Calculated properties

LiGaSi (lithium gallium silicide) [F-43m, #216] by DFT (PBE) -> unit-cell volume 203.0 Å³, number of formula units Z 4
CaCe3Se4 [Cmmm] by DFT (PBEsol) -> conventional cell volume (Z = 2) 402.1 Å³
SiPSe [C2, #5] by r2SCAN+rVV10 -> unit-cell volume (24 atoms) 570.2 Å³, volume per atom 23.76 Å³
SnGeSeTe [Pmm2, #25] by DFT (PBEsol) -> unit cell volume (4 atoms) 110.1 Å³, volume per atom 27.52 Å³
Cu4AgSn [C2] by r2SCAN meta-GGA -> volume of the conventional unit cell 169.9 Å³, number of atoms in the cell 12
LiAgZnSiSe<sub>4</sub> [I-4, #82] by DFT (PBEsol) -> cell volume V (Z = 2) 363.6 Å³, volume per atom 22.73 Å³
Ru<sub>3</sub>Sb (ruthenium antimonide) [P6<sub>3</sub>/mmc, #194] by DFT (PBEsol) -> conventional cell volume (Z = 2) 118.9 Å³
Zr-Au compound Zr<sub>2</sub>Au [C2/m, #12] by r2SCAN meta-GGA -> volume of the unit cell (12 atoms) 252.7 Å³